Computed values

Task: estimate the r²SCAN result for GaNbWO6 in P-1, triclinic.
Answer: conventional cell volume 391.7 Å³ and number of atoms in the cell 36

Q: What does r²SCAN+U+rVV10 give for CsFeI4 in Ccce?
A: The unit-cell volume is 1174 Å³ and the number of formula units Z is 4.

Task: estimate the r²SCAN+rVV10 result for Cd4SeS3 in P-43m, cubic.
Answer: conventional cell volume 206.7 Å³ and number of formula units Z 1

Task: estimate the r²SCAN result for Ba2Sn6Te9 in P-31m, trigonal.
Answer: unit cell volume (Z = 1) 616.8 Å³